Computed values

| formula | symmetry | theory | remark | result |
|---|---|---|---|---|
| As₂Mn₂Sr | P3̄m1 | PET-OMat-S (machine-learned potential) | not the ground state | cell volume V (Z = 1) 106.2 Å³ |
| AsIn₂P | P4̄m2 | DFT (PBE) | - | cell volume V 112.9 Å³; number of atoms in the cell 4; volume per atom 28.22 Å³ |